According to r2SCAN + spin-orbit coupling, orthorhombic Pt2MnSi (Cmcm, No. 63) has a magnetic anisotropy energy density of 3.03 MJ/m³, an anisotropy field of 9.3 T, a κ (magnetic hardness) of 2.38, a BH_max limit of 134 kJ/m³ and a μ₀M_spin of 0.82 T.